Simulation summary

Q: What does r2SCAN+rVV10 give for BBr4Na (space group I41/a)?
A: The unit cell volume (Z = 4) is 670.6 Å³.

Task: estimate the optB88-vdW result for CuPF6 (space group Fm-3m).
Answer: cell volume 464.4 Å³, number of formula units Z 4 and volume per atom 14.51 Å³

Q: What does DFT-PBEsol give for Cs2HgBiF6 (space group Fm-3m)?
A: The unit-cell volume is 875.3 Å³ and the number of formula units Z is 4.

Task: estimate the r2SCAN+rVV10 result for Na4Se4Sn (space group P-42m).
Answer: unit cell volume 277.4 Å³ and number of atoms in the cell 9

Q: What does DFT (r2SCAN) give for NaLiZnTe2 (space group P3m1)?
A: The volume of the conventional unit cell is 130.9 Å³ and the number of formula units Z is 1.

Q: What does DFT-PBEsol give for Al2GaP4Sc (space group Pm)?
A: The cell volume is 344.3 Å³ and the number of formula units Z is 2.

Q: What does PET-MAD-S 1.6 (machine-learned potential) give for AlBa2Pt2 (space group R-3m)?
A: The volume of the unit cell (hexagonal axes, Z = 3) is 519.8 Å³.

Task: estimate the r2SCAN+rVV10 result for Ge2S3Te (space group P3m1).
Answer: volume of the unit cell (6 atoms) 130.3 Å³